At the DFT-HSE06 level, W3Ru2 (space group R-3m) (remark: doubtful: it includes the strain energy of another functional's geometry) shows a formation energy of 0.3 eV per atom.
According to DFT-r2SCAN, WMo2O6 (space group P42/mnm) has a formation energy of -2.1 eV per atom.
According to DFT-r2SCAN, rock-salt MnO (space group Fm-3m) has a formation energy of -1.9 eV per atom. Experimentally, it has a formation enthalpy of -385.1 kJ/mol (cubic, 298 K).
At the DFT-r2SCAN level, Ti3C (space group Immm, #71) shows a formation energy of -0.5 eV per atom.